PBEsol predicts that AgCrO2 [#12] has a conventional cell volume of 92.15 Å³ and a number of formula units Z of 2.
HSE06 gives Mn4Pt2CuAg [C222] a volume of the conventional unit cell (Z = 2) of 245.3 Å³.
PBEsol predicts that SiSn [P63mc] has a cell volume V (4 atoms) of 107.6 Å³.
BEEF-vdW gives Ta2CSeTe [P3m1] a conventional cell volume (Z = 1) of 95.67 Å³.
SCAN+rVV10 gives zinc blende NSc [#216] a cell volume V of 115.7 Å³ and a number of formula units Z of 4.
HSE06 predicts that MgO3Ti [#2] has a unit-cell volume (Z = 2) of 142.2 Å³.
r²SCAN+U predicts that F6MnSi [#14] has a cell volume of 196.2 Å³ and a number of atoms in the cell of 16.
r2SCAN predicts that Cu3Zr [#225] has a volume of the conventional unit cell of 227.0 Å³ and a number of atoms in the cell of 16.
BEEF-vdW gives LuNbSe4 [#13] a cell volume of 302.0 Å³, a number of formula units Z of 2 and a volume per atom of 25.17 Å³.
CHGNet 0.3.0 (machine-learned potential) gives Cd6S3Se2Te [#157] a volume of the unit cell (Z = 1) of 347.0 Å³.
PBE gives ordered In0.5Ga0.5As [#156] a unit cell volume of 106.8 Å³ and a number of atoms in the cell of 4.
r²SCAN+rVV10 gives CsRbS [#129] a unit cell volume of 245.5 Å³ and a number of formula units Z of 2.
RPBE predicts that rock-salt NbC [Fm-3m] has a volume of the unit cell of 91.17 Å³ and a number of formula units Z of 4.
PBEsol predicts that Ni3O [#182] has a cell volume of 79.39 Å³ and a number of formula units Z of 2.
WC predicts that ordered In0.25Ga0.75As [#38] has a unit cell volume of 385.8 Å³ and a number of atoms in the cell of 16.
r2SCAN gives CaGa [#63] a unit cell volume (Z = 4) of 205.8 Å³.